Calculated properties

Compound & Symmetry & Method & Remark & Result \\
\hline
trigonal TiHf$_{3}$CN$_{3}$ & P3m1, #156 & r2SCAN & - & cell volume (Z = 1) 90.79 Å³ \\
trigonal Mg$_{2}$BaP$_{2}$O$_{8}$ & P$\bar{3}$, #147 & optB88-vdW & - & cell volume (Z = 1) 199.8 Å³; volume per atom 15.37 Å³ \\
rambergite (MnS) & - & mBEEF & not the ground state & cell volume 90.14 Å³; number of formula units Z 2 \\
rhombohedral AlBiBr$_{6}$ & R$\bar{3}$, #148 & r2SCAN & - & cell volume (hexagonal axes) 709.5 Å³; number of formula units Z 3 \\
TlYNbO2 & P3 & r2SCAN & - & cell volume (Z = 15) 1381 Å³ \\
tetragonal BiInAu & P4/nmm, #129 & SevenNet-0 (machine-learned potential) & - & cell volume (Z = 2) 165.2 Å³; volume per atom 27.53 Å³ \\
monoclinic InHg$_{2}$CuS$_{4}$ & Cm, #8 & vdW-DF-C09 & - & cell volume 363.1 Å³; number of formula units Z 2 \\
Rb3BiNp2Te6 & C2/m & r²SCAN+rVV10 & - & cell volume (24 atoms) 930.0 Å³ \\
hexagonal AuCaAs & P$\bar{6}$2m, #189 & PBEsol & - & cell volume 183.9 Å³; number of atoms in the cell 9; volume per atom 20.43 Å³ \\
hexagonal GaPd$_{2}$Sc & P6$_{3}$/mmc, #194 & r²SCAN+D3(BJ)-ATM & - & cell volume (8 atoms) 134.4 Å³ \\
rhombohedral BiCaO$_{3}$ & R3, #146 & SevenNet-l3i5+D3(BJ) (machine-learned potential) & - & cell volume (hexagonal axes) 448.3 Å³; number of atoms in the cell 30; volume per atom 14.94 Å³ \\
monoclinic Pb$_{5}$O$_{8}$ & C2/m, #12 & r²SCANh & - & cell volume 437.1 Å³; number of formula units Z 2 \\
monoclinic SnGeSi$_{4}$O$_{12}$ & C2, #5 & PBEsol & - & cell volume 487.6 Å³; number of atoms in the cell 36 \\
tetragonal Pb$_{5}$O$_{4}$ & P4/n, #85 & r²SCAN+rVV10 & - & cell volume (Z = 2) 383.9 Å³; volume per atom 21.33 Å³ \\
trigonal Al$_{6}$RhAgW$_{4}$ & P$\bar{3}$m1, #164 & PET-OMat-S (machine-learned potential) & - & cell volume 179.8 Å³; number of formula units Z 1 \\
GeSb2Te4 & I-4m2 & LDA & - & cell volume 427.6 Å³; number of formula units Z 2 \\
orthorhombic SnNi$_{2}$Tm$_{6}$ & Immm, #71 & PBEsol & - & cell volume 834.8 Å³; number of formula units Z 4 \\
h-BN & P6$_{3}$/mmc, #194 & r²SCAN+rVV10 & - & cell volume (Z = 2) 35.54 Å³ \\
hexagonal Mg$_{2}$Th & P6$_{3}$/mmc, #194 & r2SCAN & - & cell volume (12 atoms) 313.9 Å³ \\
tetragonal NbAlSr$_{3}$O$_{7}$ & I4mm, #107 & PBEsol & - & cell volume 312.0 Å³; number of formula units Z 2; volume per atom 13.00 Å³ \\
orthorhombic Sc$_{3}$AlN$_{4}$ & Pmmm, #47 & PBE & - & cell volume 86.94 Å³; number of formula units Z 1; volume per atom 10.87 Å³ \\
monoclinic Pb$_{5}$S$_{2}$SeTe$_{2}$ & C2/m, #12 & PBEsol & - & cell volume (20 atoms) 579.5 Å³ \\
AgP15 & P-1 & r²SCAN+rVV10 & - & cell volume 649.0 Å³; number of formula units Z 2; volume per atom 20.28 Å³ \\
tetragonal GaBP$_{2}$ & P$\bar{4}$m2, #115 & r2SCAN & - & cell volume (Z = 1) 63.39 Å³ \\
VMoN2 & P63/mmc & r2SCAN & - & cell volume 76.00 Å³; number of formula units Z 2 \\
Bi2Se2Te & I4/mmm & SevenNet-0 (machine-learned potential) & doubtful: it relaxed to a cell whose proportions differ from the given one's by over 8% & cell volume 296.6 Å³; number of formula units Z 2; volume per atom 29.66 Å³ \\
Ge3SiO8 & C2/m & PBE & - & cell volume (48 atoms) 446.5 Å³ \\
NiAs-type BaO & P63/mmc & HSE06 & - & cell volume 81.69 Å³; number of atoms in the cell 4 \\
cubic KCsTe & F$\bar{4}$3m, #216 & mBEEF & - & cell volume (Z = 4) 649.9 Å³ \\
AuInSe2 & P3m1 & PBEsol & - & cell volume 109.8 Å³; number of atoms in the cell 4; volume per atom 27.45 Å³ \\
tetragonal CaH$_{2}$GeO$_{4}$ & I$\bar{4}$2d, #122 & CHGNet 0.3.0 (machine-learned potential) & - & cell volume (Z = 4) 337.1 Å³; volume per atom 10.54 Å³ \\
orthorhombic SiP & Cmc2$_{1}$, #36 & HSE06 & - & cell volume (Z = 24) 1116 Å³ \\